First-principles data

We ran PBE+D3(BJ) on AlB<sub>5</sub>P<sub>6</sub> [Amm2] and found that its cell volume is 392.3 Å³, its number of formula units Z is 2 and its volume per atom is 16.34 Å³.
We ran SevenNet-l3i5+D3(BJ) (machine-learned potential) on AgCl<sub>3</sub>Sn [P1] and found that its volume of the unit cell is 152.3 Å³ and its number of formula units Z is 1.
We ran DFT-r2SCAN on Ba<sub>5</sub>Nb<sub>8</sub>O<sub>18</sub> [P4/mmm] and found that its unit-cell volume (62 atoms) is 843.2 Å³ and its volume per atom is 13.60 Å³.
We ran DFT-r2SCAN on HLiPt [R-3m] and found that its unit cell volume (hexagonal axes, 18 atoms) is 183.4 Å³ and its volume per atom is 10.19 Å³.